Calculated properties

According to r²SCAN+rVV10, ZnMnAl4Se8 in P-4 (at 600 K) has a lattice thermal conductivity κL in the a direction of 3.1 W/m-K, a LTC along the b-axis of 3.1 W/m-K and a phonon thermal conductivity parallel to c of 3.4 W/m-K.
At the r²SCAN+U level, TlNiO3 in Pnma, orthorhombic shows a 450 nm reflectance of 23 %, a 550 nm reflectance of 23 %, a 633 nm reflectance of 24 % and a 650 nm reflectance of 25 %.
According to r²SCAN, WIr2 in Cmcm, orthorhombic has a L* value of 82, a CIE 1976 a* coordinate of 2, a CIELAB b* of -2 and a metric chroma C*ab of 3.
According to GGA-PBEsol, NaTl2InBr4 in P2/m, monoclinic (remark: without LO-TO splitting) has a top zone-centre optical mode of 118 cm^-1.
At the HSE level, ScV3O9 in P2_1/m, monoclinic shows a total magnetic moment per atom of 0.00 Bohr magnetons per atom.
At the GGA-PBEsol level, Cu5S in C2/m shows a ΔEf of 0.07 eV atom⁻¹.
According to r²SCAN+rVV10 with HSE06 band edges, a film of Rb2S(111) on Ge2Sb2Te5(0001) has a valence-band edge of the film above that of the substrate of -0.172 eV and a conduction-band edge of the film above that of the substrate of 2.45 eV.
At the r²SCAN+rVV10 level, single-layer Bi2Se3 on a Pt3Sn(111) electrode shows an unrelaxed work of separation W_sep of 0.850 J/m2, a monolayer–substrate separation of 2.619 Å, a contact work function of 5.091 eV and an E_vac(with sheet) − E_vac(without sheet) of -0.154 eV.
According to r²SCAN, RbCr(SeO4)2 in P-3, trigonal has a Rb 4p orbital occupancy per atom of 6.0, a Rb 4p-band center vs. VBM (occupied states) of -8.87 eV, a Cr 3d orbital occupancy per atom of 4.0, a Cr 3d-band center vs. VBM (occupied states) of -1.98 eV, a Se 4p orbital occupancy per atom of 1.4 and a Se 4p-band center vs. VBM (occupied states) of -6.48 eV.
At the SevenNet-l3i5 (machine-learned potential) level, Ba2Mg6SnSi2 in Cm, monoclinic shows a Voigt–Reuss–Hill shear modulus of 16.04 GPa, a VRH Young's modulus of 41.85 GPa, a ν (Hill average) of 0.304, a polycrystalline longitudinal sound velocity of 4.200 km s⁻¹, an isotropic aggregate VS of 2.228 km s⁻¹ and an elastic Debye temperature θD of 244.7 K.
According to r²SCAN with HSE06 band edges, a Cr_Er center in ErBi2O4Cl in P4/mmm, tetragonal (in the growth that favours it most) has a defect formation energy at the valence band maximum (q = +3) of -0.74 eV, a defect formation energy at the valence band maximum (q = +2) of -0.51 eV, a defect formation energy at the valence band maximum (q = +1) of 0.44 eV and a defect formation energy at the valence band maximum (q = 0) of 1.58 eV.
At the HSE level, CdClF in R-3m, rhombohedral shows a theoretical energy gap of 4.57 eV.
According to r²SCAN+rVV10, TaPdTe2 in P2_1/c, monoclinic has an average atomic basin volume of palladium from Bader analysis of 17.5 Å³, an average atomic basin volume of tantalum from Bader analysis of 15.5 Å³ and an average atomic basin volume of tellurium from Bader analysis of 32.4 Å³.
At the r²SCAN + spin-orbit coupling level, Rb2Pt(H2O2)(CN)4 in C2/c, monoclinic shows a valence-band spin splitting of 0.00 meV, a valence-band spin-splitting coefficient α of 0.00 eV Å, a conduction-band spin splitting of 0.00 meV and a SOC-induced spin-splitting parameter α (conduction band) of 0.00 eV Å.
According to r²SCAN+rVV10, single-layer WS2 on a ZrTe2 electrode has an unrelaxed work of separation W_sep of 0.265 J/m2, a monolayer–substrate separation of 3.518 Å, a contact work function of 5.034 eV and an E_vac(with sheet) − E_vac(without sheet) of -0.035 eV.
According to HSE, Ca2RhO4 in Pbam, orthorhombic has a theoretical energy gap of 1.55 eV.
According to r²SCAN+U, La5Mo2O12 in P1, triclinic has a La RMS displacement per axis at 0 K of 0.032 Å, a Mo RMS displacement per axis at 0 K of 0.033 Å and an O RMS displacement per axis at 0 K of 0.058 Å.
According to r²SCAN+rVV10 with HSE06 band edges, a v_Te center in tetradymite-type Sb2Te2Se (in the growth that favours it most) (remark: further charges may be stable) has a defect formation energy at the valence band maximum (q = +2) of 0.99 eV and a defect formation energy at the valence band maximum (q = 0) of 1.34 eV.
At the r²SCAN+rVV10 level, Ba2MnScS5 in Cmc21 shows a total magnetic moment per atom of 0.00 Bohr magnetons per atom.
According to r²SCAN+U, the (0001) surface of BaNi2(AsO4)2 in R-3, rhombohedral (top layer a half layer of Ba, then O, from the bulk band edges) has a surface electron affinity χ of 1.41 eV.
At the r²SCAN+U level, calcite-type MnCO3 (at 600 K) shows an a-axis κph within one 100 nm crystallite of 3.1 W/m-K, a phonon thermal conductivity in the b direction inside one 100 nm grain of 3.1 W/m-K and a c-axis κph within one 100 nm crystallite of 2.7 W/m-K.
At the r²SCAN+rVV10 level, C6H6CaCl2N2O in Pc, monoclinic shows an average atomic basin volume of calcium from Bader analysis of 12.7 Å³, an average atomic basin volume of carbon from Bader analysis of 9.8 Å³, an average atomic basin volume of oxygen from Bader analysis of 18.3 Å³, an average atomic basin volume of nitrogen from Bader analysis of 16.2 Å³, an average atomic basin volume of hydrogen from Bader analysis of 5.1 Å³ and an average atomic basin volume of chlorine from Bader analysis of 34.5 Å³.
At the r²SCAN level, Sr2Au2Al3 in C2/m, monoclinic shows an interband part of Im ε(ω) at a photon energy of 3 eV of 9.8 and an interband part of Im ε(ω) at a photon energy of 5 eV of 4.3.
At the r²SCAN level, Sr2Ga5Al3 in P-4m2, tetragonal shows an interband part of Im ε(ω) at a photon energy of 3 eV of 22 and an interband part of Im ε(ω) at a photon energy of 5 eV of 4.3.
At the r²SCAN level, Li2HfO3 in C2/c (remark: has imaginary modes) shows a min. phonon freq. (imag. as negative) of -39 cm^-1, a maximum phonon frequency of 813 cm^-1 and a maximum longitudinal phonon frequency at the Gamma point of 813 cm^-1.
According to r²SCAN, Ta2Nb5Ga in I4/mmm has an unscreened Drude plasma energy of 4.40 eV, a minimum unscreened ħω_p over polarizations of 3.78 eV, a lowest volume plasmon energy Ep of 20.71 eV, a plasmonic FOM (−Re ε/Im ε) at 633 nm of 0.51, an absorptance averaged over the solar spectrum in the opaque limit of 34 % and a daylight transmission at 10 nm thickness of 22 %.
At the r²SCAN+rVV10 level, a film of Zr2Si(001) on Ag2O(100) shows a shortest interfacial contact distance of 2.05 Å.
According to r²SCAN, Ca2Ni2In in Immm, orthorhombic (remark: metallic, and in good metals electrons carry most of the heat) has a ratio of bulk to shear moduli (K/G) of 2.33, a longitudinal speed of sound of 4.45 km s⁻¹, a shear sound velocity of 2.32 km s⁻¹, an average acoustic velocity of 2.60 km s⁻¹, a TD of 281 K and a minimum phonon thermal conductivity of 0.67 W/m-K.
According to GGA-PBEsol, layered hexagonal MgMoN2 has a theoretical energy gap of 0.72 eV.
At the r²SCAN level, a Sn_Ga-Fe_Ga pair in beta-Ga2O3 in C2/m, monoclinic shows a complex binding energy ((Fe_Ga–Sn_Ga) (q = +1) from Fe_Ga (q = 0) + Sn_Ga (q = +1), positive if bound) of 0.04 eV and a complex binding energy ((Fe_Ga–Sn_Ga) (q = 0) from Fe_Ga (q = -1) + Sn_Ga (q = +1), positive if bound) of 0.44 eV.
At the r²SCAN level, AcAlIO6 in P312, trigonal shows a L* value of 44, a CIE 1976 a* coordinate of 1, a CIELAB b* of -5 and a metric chroma C*ab of 5.
According to r²SCAN+U, GaV2O4 in I4_1/amd, tetragonal has an interband part of Im ε(ω) at a photon energy of 0.5 eV of 0.22, an interband part of Im ε(ω) at a photon energy of 0.75 eV of 0.10, an interband part of Im ε(ω) at a photon energy of 1 eV of 0.18, an interband part of Im ε(ω) at a photon energy of 1.25 eV of 0.30, an interband part of Im ε(ω) at a photon energy of 1.5 eV of 0.15 and an interband part of Im ε(ω) at a photon energy of 2 eV of 0.03.